Calculated properties

* Mg3Sb2(10-11)/Cu2CdGeTe4(001) stack: r2SCAN+rVV10 work of separation 0.593 J/m², shortest distance across 2.56 Å, interface dipole -0.589 eV